Simulation summary

r2SCAN meta-GGA predicts that Ti3NbAl12 in Im-3m has a conventional cell volume (32 atoms) of 496.2 Å³. PET-OMAD-S (machine-learned potential) predicts that Al5InP3As3 in P1 has a volume of the unit cell of 268.6 Å³ and a number of formula units Z of 1. PET-MAD-S 1.6 (machine-learned potential) predicts that LaRu in P6_3/mmc has a unit cell volume (4 atoms) of 101.0 Å³. DFT (PBEsol) gives ZrW2TiC4 in C2/m a cell volume of 171.3 Å³ and a number of formula units Z of 2. r²SCAN+D3(BJ) gives In2Si2Te3S3 in Cm a cell volume of 532.3 Å³ and a number of formula units Z of 2. r2SCAN meta-GGA predicts that NpIr2Si2 in P4/nmm has a unit-cell volume (Z = 2) of 168.9 Å³ and a volume per atom of 16.89 Å³. r²SCAN+rVV10 predicts that NbW2Se2S3Cl in R3m has a volume of the unit cell (hexagonal axes) of 522.2 Å³ and a number of formula units Z of 3. HSE06 hybrid DFT predicts that NiPt2AgCu4 in Pmm2 has a volume of the unit cell of 107.1 Å³ and a number of atoms in the cell of 8. N12 predicts that rock-salt barium oxide in Fm-3m has a unit cell volume (Z = 4) of 166.4 Å³. PBE+SOC gives BaSrNF in R3m a volume of the conventional unit cell (hexagonal axes, Z = 3) of 258.4 Å³. DFT (PBE) predicts that NbCo2Al in P4/mmm has a unit cell volume of 51.53 Å³ and a number of atoms in the cell of 4. r2SCAN meta-GGA gives La2ScCu in P4mm a volume of the conventional unit cell of 107.8 Å³ and a number of formula units Z of 1. r²SCAN+rVV10 gives La2Pt2Te in P4/mbm a unit cell volume (Z = 2) of 248.6 Å³ and a volume per atom of 24.86 Å³. PET-OMAD-S (machine-learned potential) predicts that Ba2Nb2O7 in C2/m has a unit cell volume of 442.4 Å³ and a number of atoms in the cell of 22. HSE06 hybrid DFT gives HgBe3S2Te2 in Cm a cell volume V (Z = 4) of 707.9 Å³. r2SCAN meta-GGA gives BaCr2O4 in Imma (remark: not the ground state) a volume of the unit cell (Z = 4) of 371.5 Å³.